Computed values

formula  space group  method  spin splitting at the bottom of the conduction band with the HSE06 hybrid functional [meV]  HSE06+SOC band gap [eV]  valence-band-edge spin splitting calculated with HSE06 [meV]  linear-in-k spin-splitting parameter of the valence band edge from HSE06 [eV Å]  linear-in-k spin-splitting parameter of the conduction band edge from HSE06 [eV Å]  HSE06+SOC band gap indirectness (E$_{dir}$ − E$_g$) [eV]
K$_3$MgBiCN$_2$  P3m1, trigonal  HSE06 with spin-orbit coupling  0.000  0.52  0.000  0.00  0.04  0.05